## ZnO [F-43m], C on O's site
DD-RSH-CAM results
transition level below conduction band (+4/+3): 2.04 eV
transition level above valence band (+1/0): 2.19 eV
transition level below conduction band (+1/0): 1.54 eV
transition level above valence band (0/-1): 3.35 eV
transition level below conduction band (0/-1): 0.38 eV

## double perovskite calcium magnesium tungstate, Ca-on-Mg antisite defect
HSE06 results
transition level below conduction band (+2/+1): 4.19 eV
transition level above valence band (+1/0): 0.77 eV
transition level below conduction band (+1/0): 4.08 eV